With r²SCAN+rVV10, we obtain for ZIS (space group P3m1) an isolated-layer ionization energy IE (work function if metallic) of 5.35 eV, a vacuum level difference across the freestanding monolayer of 2.67 eV, a theoretical band gap shift of the free-standing single layer relative to the bulk of -0.70 eV, a net magnetic moment per unit area of a freestanding monolayer of 0 μB per nm² and an E_exf of 35.4 meV/Å².
Calculations on LaHCl (space group R-3m) with vdW-DF-cx yield an isolated-layer ionization energy IE (work function if metallic) of 3.65 eV, a vacuum level difference across the freestanding monolayer of 0.00 eV, a theoretical band gap shift of the free-standing single layer relative to the bulk of 0.00 eV, a net magnetic moment per unit area of a freestanding monolayer of 0 μB per nm² and an E_exf of 13.7 meV/Å².